Computed values

At the r2SCAN meta-GGA level, the delta-titanium hydride(110) surface (Fm-3m, cubic) (9.3 Å film) (remark: doubtful: it includes the strain energy of another functional's geometry) shows a γ_surf of 1.77 J/m2. According to DFT (PBE), the (0001) face of Li-Pt compound LiPt (P6_3/mmc, hexagonal) has a γ_surf of 1.17 J/m2. At the r²SCAN+rVV10 level, the (331) face of KBaAs (potassium barium arsenide) (F-43m, cubic) (remark: may be polar) shows a γ_surf of 0.46 J/m2. At the r²SCAN+rVV10 level, the high-temperature barium metasilicate(001) surface shows a γ_surf of 0.59 J/m2. According to DFT (PBE), the zinc-blende indium antimonide(110) surface (F-43m, cubic) (7.0 Å film) has a γ_surf of 0.38 J/m2. According to MACE-MPA-0+D3(BJ) (machine-learned potential), the (110) face of vacancy-ordered double perovskite cesium hexachloroplumbate(IV) (7.6 Å film) has a γ_surf of 0.17 J/m2. According to DFT (PBE), the (110) face of Th-Rh compound ThRh3 (Pm-3m, cubic) has a γ_surf of 1.74 J/m2. At the MEAM (force field) level, the (111) surface of W (Im-3m) (10.9 Å film) shows a γ_surf of 4.01 J/m2. Experiment gives W (bcc, Im-3m) a mean surface energy of 2.8 J/m². At the DFT (PBE) level, the (001) face of SrIr2B2 (strontium iridium boride) (I4/mmm, tetragonal) shows a γ_surf of 1.01 J/m2. At the DFT (PBE) level, the L12 lanthanum tristannide(110) surface shows a γ_surf of 0.62 J/m2. According to r²SCAN+rVV10, the (100) face of Ni-Bi compound NiBi3 (Pnma, orthorhombic) (no spin) has a γ_surf of 0.39 J/m2. According to r²SCAN+rVV10, the (110) face of LaAgC (lanthanum silver carbide) (C2/m, monoclinic) has a γ_surf of 0.55 J/m2. At the r2SCAN meta-GGA level, the (110) surface of CuInTe2 (I-42d) shows a γ_surf of 0.35 J/m2. According to DFT (PBE), the (001) face of Rb-Rh-Pt-Pb compound RbRhPtPb2 (I-4m2, tetragonal) (another cut) has a γ_surf of 0.34 J/m2. At the vdW-DF2 level, the (11-20) surface of Mn2SSe (P3m1) (6.0 Å film) (remark: not the ground state; doubtful: it includes the strain energy of another functional's geometry) shows a γ_surf of 0.63 J/m2. According to r2SCAN meta-GGA, the (100) surface of TiVO4 (I-4m2) (7.5 Å film) (remark: doubtful: it includes the strain energy of another functional's geometry) has a γ_surf of 0.55 J/m2.